DFT results

According to r2SCAN, Al as a dilute alloying solute in CaLaCo4B4 (P4/mmm) (remark: it replaces B; with a chemical potential of -0.79 eV for the replaced atom) has an enthalpy of solution from the pure element of 0.19 eV.